Task: estimate the r2SCAN result for NiPt3Si4 in P21/m.
Answer: resistivity rise at 300 K 0.37 % per K, resistivity at 77 K 3.8 μΩ cm, resistivity of 8nm wire along best of three axes at 300 K 32 μΩ cm, current weighted mean free path at 300 K 7.9 nm, Drude lifetime at 300 K 11 fs and electronic thermal conductivity by Wiedemann Franz at 300 K 32 W/(m K)

Q: What does r2SCAN give for the strontium palladium germanide Sr3Pd4Ge4 in #71?
A: The resistivity rise at 300 K is 0.35 % per K, the resistivity at 77 K is 8.8 μΩ cm, the resistivity of 8nm wire along best of three axes at 300 K is 40 μΩ cm, the current weighted mean free path at 300 K is 4.9 nm, the Drude lifetime at 300 K is 7.6 fs and the electronic thermal conductivity by Wiedemann Franz at 300 K is 17 W/(m K).

Task: estimate the r2SCAN result for TiTaB2 in Amm2.
Answer: resistivity rise at 300 K 0.48 % per K, resistivity at 77 K 0.79 μΩ cm, resistivity of 8nm wire along best of three axes at 300 K 13 μΩ cm, current weighted mean free path at 300 K 9.9 nm, Drude lifetime at 300 K 17 fs and electronic thermal conductivity by Wiedemann Franz at 300 K 62 W/(m K)

Q: What does PBEsol with spin–orbit coupling give for LaSbTe in #129?
A: The resistivity rise at 300 K is 0.34 % per K, the resistivity at 77 K is 7.6 μΩ cm, the resistivity of 8nm wire along best of three axes at 300 K is 60 μΩ cm, the current weighted mean free path at 300 K is 8.6 nm, the Drude lifetime at 300 K is 7.4 fs and the electronic thermal conductivity by Wiedemann Franz at 300 K is 20 W/(m K).

Task: estimate the r2SCAN result for ScGe2 in Cmcm.
Answer: resistivity rise at 300 K 0.36 % per K, resistivity at 77 K 2.9 μΩ cm, resistivity of 8nm wire along best of three axes at 300 K 24 μΩ cm, current weighted mean free path at 300 K 7.0 nm, Drude lifetime at 300 K 8.2 fs and electronic thermal conductivity by Wiedemann Franz at 300 K 38 W/(m K)

Task: estimate the r2SCAN result for the scandium germanide Sc3Ge2 in #127.
Answer: resistivity rise at 300 K 0.37 % per K, resistivity at 77 K 8.7 μΩ cm, resistivity of 8nm wire along best of three axes at 300 K 65 μΩ cm, current weighted mean free path at 300 K 2.9 nm, Drude lifetime at 300 K 8.0 fs and electronic thermal conductivity by Wiedemann Franz at 300 K 11 W/(m K)